crystal  symmetry  functional  result
Ta3Ru  Fm-3m, no. 225  r²SCAN+SOC  cell volume V (16 atoms) 265.8 Å³
AuScO2  P3m1, no. 156  PBE+D3(BJ)  cell volume V (Z = 1) 61.10 Å³; volume per atom 15.28 Å³